DFT results

r2SCAN+U gives MnCrO$_5$ (space group C2/c) a mass density of 3.54 g/cc and a DOS at E$_F$ of 0.174 per eV per atom.
Boltzmann equation in r2SCAN predicts that NaTa(BO$_3$)$_2$ (space group R-3) (temperature: 300) has an orientation-averaged phonon thermal conductivity at 300 K from r²SCAN Boltzmann transport calculations of 6.27 W/(m K), a κ$_{lat}$ along the lowest-conductivity axis (T = 300 K, r²SCAN) of 2.18 W/(m K), a lattice thermal conductivity anisotropy κ$_{max}$/κ$_{min}$ at 300 K (r2SCAN) of 3.8, a r2SCAN average phonon linewidth-to-frequency ratio at 300 K of 2.3 % and a proportion of κ$_L$ due to wave-like phonon tunnelling at 300 K (Boltzmann equation, r2SCAN) of 4 %.
LDA gives In2AlN2Sb (space group I-4m2) an E$_{form}$ of -0.4 eV per atom.
r²SCAN gives Li$_2$CaN$_2$ (space group I4/mmm) an E$_{form}$ of -0.4 eV per atom.
r²SCAN predicts that LaIr$_2$As$_2$ (space group P4/nmm) has a bulk modulus of 164 GPa.
r²SCAN predicts that Au$_3$Sn (space group Pmmn) has a mass density of 15.37 g/cc, a formation energy with respect to competing phases of 55 meV/atom, an E$_{coh}$ of 3.39 eV per atom and a DOS at E$_F$ of 0.25 per eV per atom.
PET-OMAD-S (machine-learned potential) gives B$_2$NP (space group P3m1) ([11-20]–[1-100] shear strain: +3.6%) a strain-induced change in total energy of 5.147 meV/atom and a tangential stress of 5.139 GPa.
r²SCAN predicts that Li$_3$V$_2$O$_5$ (space group C2/m) has a magnetization M of 0.0 μ_B/atom.
r2SCAN+rVV10 predicts that Bi$_2$CrO$_6$ (space group I-42m) has a V/N of 15 Å3/atom.
r2SCAN+rVV10 predicts that TlGdAgTe$_4$ (space group P4/nmm) has a V/N of 29 Å3/atom.
r2SCAN+U+rVV10 gives RbCoCl$_3$ (space group Pm-3m) a calculated E$_g$^dir of 3.19 eV.
r2SCAN+rVV10 gives CuZn2AlSe4 (space group I-4) a mass density of 5.10 g/cc, a formation energy with respect to competing phases of 2 meV/atom and an E$_{coh}$ of 3.54 eV per atom.
GGA-PBE gives LiCrVCl$_6$ (space group Pnn2) a site magnetic moment (max.) of 2.92 μB and a FM stabilisation energy against the most favourable competing order of 16 meV per magnetic atom.
r²SCAN gives KIr$_2$In$_9$ (space group P6/mmm) a magnetization M of 0.0 μ_B/atom.
GGA-PBEsol predicts that Pd$_5$GaBi (space group P4/mmm) has a logarithmic average phonon frequency ω$_{log}$ of 10.8 meV and a λ × mean-squared phonon energy of 26 meV².
GGA-PBEsol predicts that MgNi2Sb (space group Fm-3m) has a DOS near E$_F$ (about ±0.2 eV) of 0.417 states/eV per atom, an average v$_F$ of 6.324 10⁵ m/s, a Poisson's ratio from the Hill-averaged bulk and shear moduli of 0.337, a polycrystalline P-wave velocity of 4.973 km s⁻¹, a transverse sound velocity v$_t$ of the polycrystalline aggregate of 2.466 km s⁻¹ and a Debye temperature derived from elastic moduli of 340.5 K.